Al<sub>2</sub>GaSb<sub>3</sub> in Cc, monoclinic; r2SCAN and r2SCAN+rVV10 (remark: signs depend on the cell's orientation); electronic contribution to the Pockels coefficient r<sub>33</sub> -3.89 pm/V; electronic contribution to the Pockels coefficient r<sub>21</sub> -2.68 pm/V; electronic contribution to the Pockels coefficient r<sub>62</sub> -2.68 pm/V; electronic contribution to the Pockels coefficient r<sub>11</sub> 2.68 pm/V; electronic contribution to the Pockels coefficient r<sub>51</sub> 1.90 pm/V; electronic contribution to the Pockels coefficient r<sub>42</sub> 1.90 pm/V
P<sub>2</sub>Sr<sub>2</sub>Zn in Cmc2<sub>1</sub>, orthorhombic; r2SCAN and r2SCAN+rVV10 (remark: signs depend on the cell's orientation); electronic contribution to the Pockels coefficient r<sub>13</sub> 0.03 pm/V; electronic contribution to the Pockels coefficient r<sub>23</sub> -0.42 pm/V; electronic contribution to the Pockels coefficient r<sub>42</sub> -0.40 pm/V; electronic contribution to the Pockels coefficient r<sub>33</sub> 0.59 pm/V; electronic contribution to the Pockels coefficient r<sub>51</sub> 0.03 pm/V
SrMgNiH4 in P213; r2SCAN (remark: signs depend on the cell's orientation); electronic contribution to the Pockels coefficient r<sub>41</sub> -1.65 pm/V
CuScS2 in P3m1; r2SCAN (remark: signs depend on the cell's orientation); electronic contribution to the Pockels coefficient r<sub>33</sub> -4.57 pm/V; electronic contribution to the Pockels coefficient r<sub>51</sub> 1.07 pm/V; electronic contribution to the Pockels coefficient r<sub>22</sub> -0.77 pm/V; electronic contribution to the Pockels coefficient r<sub>13</sub> 1.07 pm/V
CaS<sub>7</sub>Y<sub>4</sub> in Cm, monoclinic; r2SCAN (remark: signs depend on the cell's orientation); electronic contribution to the Pockels coefficient r<sub>13</sub> -0.36 pm/V; electronic contribution to the Pockels coefficient r<sub>33</sub> 0.31 pm/V; electronic contribution to the Pockels coefficient r<sub>53</sub> -0.39 pm/V; electronic contribution to the Pockels coefficient r<sub>23</sub> 0.05 pm/V; electronic contribution to the Pockels coefficient r<sub>51</sub> -0.37 pm/V; electronic contribution to the Pockels coefficient r<sub>11</sub> -0.15 pm/V
defect chalcopyrite Al<sub>2</sub>HgSe<sub>4</sub> in I-4, tetragonal; r2SCAN (remark: signs depend on the cell's orientation); electronic contribution to the Pockels coefficient r<sub>41</sub> -3.12 pm/V; electronic contribution to the Pockels coefficient r<sub>63</sub> -2.90 pm/V; electronic contribution to the Pockels coefficient r<sub>51</sub> 0.78 pm/V; electronic contribution to the Pockels coefficient r<sub>13</sub> 0.72 pm/V
Ca<sub>7</sub>Cl<sub>2</sub>H<sub>12</sub> in P-6, hexagonal; r2SCAN (remark: signs depend on the cell's orientation); electronic contribution to the Pockels coefficient r<sub>22</sub> -0.03 pm/V; electronic contribution to the Pockels coefficient r<sub>11</sub> -0.05 pm/V
HgRb<sub>2</sub>SnTe<sub>4</sub> in I-42m, tetragonal; r2SCAN and r2SCAN+rVV10 (remark: signs depend on the cell's orientation); electronic contribution to the Pockels coefficient r<sub>41</sub> 5.57 pm/V; electronic contribution to the Pockels coefficient r<sub>63</sub> 8.40 pm/V
GaNO<sub>2</sub>Zn<sub>2</sub> in Cmc2<sub>1</sub>, orthorhombic; r2SCAN (remark: signs depend on the cell's orientation); electronic contribution to the Pockels coefficient r<sub>13</sub> 0.60 pm/V; electronic contribution to the Pockels coefficient r<sub>33</sub> -1.18 pm/V; electronic contribution to the Pockels coefficient r<sub>23</sub> 0.54 pm/V; electronic contribution to the Pockels coefficient r<sub>51</sub> 0.58 pm/V; electronic contribution to the Pockels coefficient r<sub>42</sub> 0.52 pm/V
CdSnTe<sub>4</sub>Tl<sub>2</sub> in I-42m, tetragonal; r2SCAN and r2SCAN+rVV10 (remark: signs depend on the cell's orientation); electronic contribution to the Pockels coefficient r<sub>41</sub> 2.40 pm/V; electronic contribution to the Pockels coefficient r<sub>63</sub> 2.64 pm/V
Ag<sub>2</sub>Al<sub>2</sub>S<sub>3</sub>Te in C2, monoclinic; r2SCAN (remark: signs depend on the cell's orientation); electronic contribution to the Pockels coefficient r<sub>32</sub> 1.03 pm/V; electronic contribution to the Pockels coefficient r<sub>43</sub> 1.06 pm/V; electronic contribution to the Pockels coefficient r<sub>52</sub> 0.87 pm/V; electronic contribution to the Pockels coefficient r<sub>41</sub> 0.83 pm/V; electronic contribution to the Pockels coefficient r<sub>63</sub> 0.91 pm/V; electronic contribution to the Pockels coefficient r<sub>22</sub> 0.78 pm/V
GaPSeS3 in P1; r2SCAN (remark: signs depend on the cell's orientation); electronic contribution to the Pockels coefficient r<sub>52</sub> 3.03 pm/V; electronic contribution to the Pockels coefficient r<sub>41</sub> 3.04 pm/V; electronic contribution to the Pockels coefficient r<sub>63</sub> 3.15 pm/V; electronic contribution to the Pockels coefficient r<sub>23</sub> -1.67 pm/V; electronic contribution to the Pockels coefficient r<sub>51</sub> 1.47 pm/V; electronic contribution to the Pockels coefficient r<sub>13</sub> 1.52 pm/V
shimazakiite-4O (B<sub>2</sub>Ca<sub>2</sub>O<sub>5</sub>); r2SCAN (remark: signs depend on the cell's orientation); electronic contribution to the Pockels coefficient r<sub>52</sub> -0.04 pm/V; electronic contribution to the Pockels coefficient r<sub>63</sub> -0.04 pm/V; electronic contribution to the Pockels coefficient r<sub>41</sub> -0.04 pm/V
wurtz-kesterite Ag<sub>2</sub>CdS<sub>4</sub>Sn; r2SCAN and r2SCAN+rVV10 (remark: signs depend on the cell's orientation); electronic contribution to the Pockels coefficient r<sub>11</sub> -2.29 pm/V; electronic contribution to the Pockels coefficient r<sub>21</sub> 0.86 pm/V; electronic contribution to the Pockels coefficient r<sub>62</sub> 0.83 pm/V; electronic contribution to the Pockels coefficient r<sub>31</sub> 0.49 pm/V; electronic contribution to the Pockels coefficient r<sub>53</sub> 0.48 pm/V; electronic contribution to the Pockels coefficient r<sub>23</sub> 0.94 pm/V